DFT results

Within DFT-LDA, MnCr2O4 in Fd-3m is found to have a net magnetic moment of 1.00 μB/formula unit.
Within r²SCAN, orthorhombic AuPd₂Er₅ in No. 63 (remark: 4f moments left out) is found to have a magnetic moment of 0.00 μB per formula unit.